Computed values

We ran r2SCAN+rVV10 on Ni<sub>5</sub>Ge<sub>3</sub> (100) deposited on Cr (100) and found that its work of separation is 3.44 J m-2, its shortest distance across the interface is 2.39 Å and its Φ(Ni<sub>5</sub>Ge<sub>3</sub>) − Φ(Cr) is 1.03 eV.

We ran r2SCAN with the coupling to phonons on Pd<sub>4</sub>Sr<sub>2</sub>As<sub>3</sub> (I-4m2) and found that its electronic heat capacity coefficient calculated with r2SCAN, after any correction for spin-orbit interaction is 11.05 mJ/(mol K²).